Simulation summary

Calculations on Rh4Ti5V (space group P4/mmm) with r2SCAN yield an orbital-resolved DOS at E_F for Ti 3d (eV⁻¹ per Ti atom) of 0.99, an orbital-resolved DOS at E_F for V 3d (eV⁻¹ per V atom) of 0.80 and an orbital-resolved DOS at E_F for Rh 4d (eV⁻¹ per Rh atom) of 0.63.